First-principles data

orthorhombic CoB (space group No. 62), at 600 K
functional: r²SCAN
Λ_median of heat-carrying phonons: 18 nm
median phonon group velocity (heat-carrying modes): 4.0 km/s
median relaxation time of heat-carrying phonons: 4.3 ps

Ba4ZrO6 (space group R-3c), electrons
functional: r²SCAN + SOC
remark: The electrons are so heavy that they may hop rather than move in bands, which the calculation assumes
thermopower at 300 K for a doping level of 1e+18 cm⁻³: -753 μV K⁻¹
thermopower at 300 K for a doping level of 1e+19 cm⁻³: -554 μV K⁻¹
thermopower at 300 K for a doping level of 1e+20 cm⁻³: -356 μV K⁻¹
thermopower at 300 K for a doping level of 1e+21 cm⁻³: -152 μV K⁻¹

orthorhombic Sr₂Au₂Al (space group No. 43)
functional: r²SCAN
density of states at the Fermi level with spin-orbit coupling: 0.65 per eV per atom

tetragonal YCoNiP₂ (space group No. 119)
functional: HSE
calculated Eg: 0.00 eV